We ran r²SCAN with HSE06 band edges on N vacancy in Ca4TiN4 in P-1 (site 2i at 0.03 0.29 0.89) (remark: further charges may be stable) and found that its transition level ε(+1/+3) measured from the VBM is 0.90 eV, its transition level ε(+1/+3) measured down from the CBM is 1.58 eV, its transition level ε(0/+1) measured from the VBM is 2.30 eV and its transition level ε(0/+1) measured down from the CBM is 0.18 eV. We ran r²SCAN with HSE06 band edges on Mg$_{\mathrm{In}}$ in chalcopyrite copper indium sulfide in I$\bar{4}$2d and found that its transition level ε(-1/0) measured from the VBM is 0.07 eV and its transition level ε(-1/0) measured down from the CBM is 1.13 eV. We ran HSE06 on Ge$_{\mathrm{As}}$ in As$_{2}$SeS$_{2}$ in P2$_{1}$/c (4e site (0.29, 0.67, 0.98)) and found that its transition level ε(0/+1) measured from the VBM is 0.43 eV, its transition level ε(0/+1) measured down from the CBM is 1.36 eV, its transition level ε(-1/0) measured from the VBM is 0.73 eV and its transition level ε(-1/0) measured down from the CBM is 1.07 eV. We ran HSE06 on Al$_{\mathrm{i}}$ in GaAl$_{2}$P$_{3}$ in Cc (remark: further charges may be stable) and found that its transition level ε(0/+1) measured from the VBM is 2.24 eV and its transition level ε(0/+1) measured down from the CBM is 0.05 eV.